{"formula": "ilmenite-type magnesium metastannate", "case": "oxygen-site vacancy", "xc": "r2SCAN with HSE06 band edges", "remark": "further charges may be stable", "transition level above valence band (+2/+1) [eV]": 2.44, "transition level below conduction band (+2/+1) [eV]": 2.07, "transition level above valence band (+1/0) [eV]": 2.79, "transition level below conduction band (+1/0) [eV]": 1.73}
{"formula": "CsTl2SbBr6", "sg": "R3", "xc": "r2SCAN+rVV10", "volume [Å³/atom]": 39.8}
{"formula": "MgTaCo2", "sg": "Fm-3m, #225", "xc": "r2SCAN meta-GGA", "permittivity at 633 nm (ε1)": 14, "permittivity at 633 nm (ε2)": 24}
{"formula": "Zn3Cr4(PO4)6", "sg": "P-1", "xc": "r2SCAN+U", "gap slope with pressure [meV/GPa]": 23.3, "calculated gap slope with log volume [eV]": -3.32, "calculated least direct gap slope with log volume [eV]": -3.31, "log moment slope with log volume": 0.09, "hydrostatic bulk modulus [GPa]": 142}
{"formula": "Zr8In", "sg": "I4/mmm, #139", "xc": "PET-OMat-S (machine-learned potential)", "bulk modulus [GPa]": 85}
{"formula": "rorisite (CaFCl)", "sg": "P4/nmm", "case": "+2.4% biaxial strain in the (001) plane", "xc": "PET-OMAD-S (machine-learned potential)", "energy relative to the unstrained cell [meV/atom]": 4.547, "mean in-plane stress, positive in tension [GPa]": 1.802}
{"formula": "cubic CdTe (110) on top of rutile CoF2 (100)", "xc": "r2SCAN+rVV10 with HSE06 band edges", "valence offset (film less substrate) [eV]": 1.95, "conduction offset (film less substrate) [eV]": -1.72}
{"formula": "Be3CdZn3Se7", "sg": "R3m, #160", "xc": "GGA-PBEsol", "lowest optical phonon at the zone centre (negative if imaginary) [cm⁻¹]": 27.74}
{"formula": "delafossite copper gallium oxide", "case": "+1.5% uniaxial deformation along [11-20], cell otherwise fixed", "xc": "AM05", "electron effective mass [m_e]": 0.44}
{"formula": "Cs3K(O2)3", "sg": "R-3c, #167", "xc": "r2SCAN meta-GGA", "magnetisation [T]": 0.11, "spin polarisation at Fermi level [%]": -100}
{"formula": "BaSrZn6In", "sg": "P3m1, #156", "xc": "GGA-PBEsol", "density of states within about 0.4 eV of the Fermi level [states/eV per atom]": 0.467}
{"formula": "HfCu4ZnAl2", "sg": "P4/mmm, #123", "xc": "MACE-MPA-0 (machine-learned potential)", "bulk modulus [GPa]": 130}
{"formula": "wurtzite GaN", "sg": "P63mc", "case": "C on Ga's site next to Cd on Ga's site", "xc": "HSE06 hybrid DFT", "remark": "shallow levels aren't counted", "highest stable charge [e]": 1, "lowest stable charge [e]": 0}
{"formula": "Ga5As3S3", "sg": "Pmm2, #25", "xc": "r2SCAN + SOC", "undoped Seebeck coefficient (a, 900 K) [μV/K]": 64, "undoped Seebeck coefficient (b, 900 K) [μV/K]": -848, "undoped Seebeck coefficient (c, 900 K) [μV/K]": -466}
{"formula": "Ag7Cu(P2O7)4", "sg": "C2, #5", "xc": "r2SCAN meta-GGA", "lowest optical vibration at Γ [cm⁻¹]": 33}
{"formula": "ZrRh5Si", "sg": "P4/mmm, #123", "xc": "r2SCAN meta-GGA", "shear modulus [GPa]": 101, "Young's modulus [GPa]": 264, "Poisson ratio": 0.30, "density [g/cm³]": 10.1, "hydrostatic bulk modulus [GPa]": 225, "universal anisotropy index": 0.19}